First-principles data

crystal  space group  method  remark  result
CoAgAl2  P4/mmm  PET-OMat-S (machine-learned potential)  -  unit-cell volume (4 atoms) 56.29 Å³
TiCuSn  P63mc  r2SCAN+rVV10  -  unit-cell volume 99.36 Å³; number of formula units Z 2
Cl2HfI2  P2/c  LDA  -  unit-cell volume 308.1 Å³; number of atoms in the cell 10; volume per atom 30.81 Å³
CdNa6Te4  P-42m  r2SCAN+rVV10  -  unit-cell volume (Z = 1) 355.4 Å³
Ge5S5SnTe  P3m1  PBEsol  -  unit-cell volume 266.1 Å³; number of atoms in the cell 12
Cd2CuInS4  I-42m  HSE06  -  unit-cell volume 377.8 Å³; number of formula units Z 2
SrSn3Ti4O12  Amm2  PBEsol  -  unit-cell volume 519.0 Å³; number of formula units Z 2
Li4NiN2  Immm  PET-OMat-S (machine-learned potential)  not the ground state  unit-cell volume 171.3 Å³; number of atoms in the cell 14
zinc-blende CdSe  F-43m  LDA  -  unit-cell volume 218.6 Å³; number of formula units Z 4; volume per atom 27.33 Å³
As36CrLa3Rh2Ru9  P-3  r2SCAN  -  unit-cell volume 939.9 Å³; number of formula units Z 1
TaZrCN  P3m1  PBEsol  -  unit-cell volume 46.81 Å³; number of atoms in the cell 4; volume per atom 11.70 Å³
CoF2  P42/mnm  optB86b-vdW  -  unit-cell volume 69.90 Å³; number of atoms in the cell 6; volume per atom 11.65 Å³
Fe5Ni4Si3  Imm2  HSE06  -  unit-cell volume (24 atoms) 272.1 Å³; volume per atom 11.34 Å³
Ge2HfO8Ti  Immm  PET-MAD-S 1.6 (machine-learned potential)  -  unit-cell volume 249.9 Å³; number of formula units Z 2; volume per atom 10.41 Å³
infinite-layer CuO2Sr  -  r2SCAN  -  unit-cell volume 52.62 Å³; number of atoms in the cell 4
MgO2Sn  P21/m  PBEsol  -  unit-cell volume (Z = 2) 127.2 Å³
MgP2Se6Sn  P-1  r2SCAN  -  unit-cell volume 494.4 Å³; number of formula units Z 2
TaNbW2  Fm-3m  r2SCAN  -  unit-cell volume (16 atoms) 268.8 Å³
Ba2SeH2  P-3m1  PBEsol  -  unit-cell volume 131.7 Å³; number of formula units Z 1; volume per atom 26.33 Å³
ordered Ga0.5Al0.5As  P3m1  PBEsol  -  unit-cell volume (4 atoms) 91.29 Å³
Al7P2BiSb4  R3m  PBEsol  -  unit-cell volume (hexagonal axes) 1132 Å³; number of atoms in the cell 42
Si4TaTi3  Pm  rMS-RPBEl  -  unit-cell volume 119.4 Å³; number of formula units Z 1; volume per atom 14.92 Å³
GeO5Sc2Zn  P3m1  rev-vdW-DF2  -  unit-cell volume (Z = 1) 110.8 Å³; volume per atom 12.31 Å³
RhV  Cmmm  r2SCAN  -  unit-cell volume 107.6 Å³; number of formula units Z 4
O6Sr3Tm2  R3  r2SCAN  -  unit-cell volume (hexagonal axes) 534.9 Å³; number of atoms in the cell 33
ordered AlTe0.5Se0.5  R3m  SevenNet-l3i5+D3(BJ) (machine-learned potential)  -  unit-cell volume (hexagonal axes) 342.5 Å³; number of atoms in the cell 12; volume per atom 28.54 Å³
IK2Rb2  P4/nmm  r2SCAN+rVV10  -  unit-cell volume 681.5 Å³; number of formula units Z 2
C2NbSi  P3m1  AM05  -  unit-cell volume (8 atoms) 97.75 Å³
TiNbN2  P2/m  LDA  -  unit-cell volume 116.7 Å³; number of formula units Z 3; volume per atom 9.722 Å³
NbPt12Y3  P4/mmm  r2SCAN  -  unit-cell volume 268.8 Å³; number of atoms in the cell 16
BaPdSr3  Pm-3m  PBEsol  -  unit-cell volume (Z = 1) 220.1 Å³
Suzuki-type CdCl8Na6  -  PBE  -  unit-cell volume (60 atoms) 1470 Å³